Computed values

r2SCAN run on CaTi(SO4)3 (R3c) finished: elastic constant C11 = 89.3 GPa, elastic constant C12 = 32.7 GPa, elastic constant C13 = 65.1 GPa, elastic constant C33 = 88.7 GPa, elastic constant C44 = 52.7 GPa, elastic constant C14 = -20.3 GPa
r2SCAN run on Mg6Rh2Ag intermetallic (P-3m1) finished: elastic constant C11 = 141 GPa, elastic constant C12 = 58.6 GPa, elastic constant C13 = 38.2 GPa, elastic constant C33 = 144 GPa, elastic constant C44 = 22.1 GPa, elastic constant C14 = -20.9 GPa
r2SCAN run on SrMg2P2 (P-3m1) finished: elastic constant C11 = 118 GPa, elastic constant C12 = 33.9 GPa, elastic constant C13 = 28.3 GPa, elastic constant C33 = 108 GPa, elastic constant C44 = 49.0 GPa, elastic constant C14 = 3.0 GPa
r2SCAN+U+rVV10 run on K4MnRu4(CO3)8·8H2O (P-1) finished: elastic constant C44 = 25.7 GPa, elastic constant C55 = 10.9 GPa, elastic constant C66 = 10.5 GPa, elastic constant C14 = 0.0 GPa, elastic constant C15 = 0.4 GPa, elastic constant C16 = 6.5 GPa
r2SCAN+rVV10 run on sodium aluminum telluride (Na3AlTe3) (P21/c) finished: elastic constant C44 = 8.0 GPa, elastic constant C55 = 10.5 GPa, elastic constant C66 = 6.4 GPa, elastic constant C15 = -0.8 GPa, elastic constant C25 = 2.7 GPa, elastic constant C35 = 0.2 GPa
r2SCAN run on V2Ni9Si (P4/mmm) finished: elastic constant C11 = 324 GPa, elastic constant C12 = 188 GPa, elastic constant C13 = 186 GPa, elastic constant C33 = 325 GPa, elastic constant C44 = 133 GPa, elastic constant C66 = 143 GPa
r2SCAN run on yttrium tantalum nitride (YTaN2) (P63/mmc) finished: elastic constant C11 = 479 GPa, elastic constant C12 = 145 GPa, elastic constant C13 = 141 GPa, elastic constant C33 = 533 GPa, elastic constant C44 = 177 GPa
r2SCAN run on CuAg2Al6 intermetallic (Immm) finished: elastic constant C11 = 151 GPa, elastic constant C12 = 86.1 GPa, elastic constant C13 = 56.8 GPa, elastic constant C22 = 130 GPa, elastic constant C23 = 75.5 GPa, elastic constant C33 = 158 GPa
r2SCAN run on lanthanum indium oxide (LaInO3) (P63cm) finished: elastic constant C11 = 198 GPa, elastic constant C12 = 99.4 GPa, elastic constant C13 = 114 GPa, elastic constant C33 = 212 GPa, elastic constant C44 = 62.9 GPa
r2SCAN+rVV10 run on Y6AlBi2 intermetallic (P-62m) finished: elastic constant C11 = 107 GPa, elastic constant C12 = 43.2 GPa, elastic constant C13 = 38.6 GPa, elastic constant C33 = 87.9 GPa, elastic constant C44 = 39.4 GPa
r2SCAN run on Ba3Ag2In4 intermetallic (C2/m) finished: elastic constant C11 = 54.7 GPa, elastic constant C12 = 26.1 GPa, elastic constant C13 = 13.2 GPa, elastic constant C22 = 63.7 GPa, elastic constant C23 = 23.9 GPa, elastic constant C33 = 59.6 GPa
r2SCAN run on Er2Mg3Ru intermetallic (P4/mmm) finished: elastic constant C11 = 125 GPa, elastic constant C12 = 22.5 GPa, elastic constant C13 = 40.0 GPa, elastic constant C33 = 57.4 GPa, elastic constant C44 = 45.8 GPa, elastic constant C66 = 26.5 GPa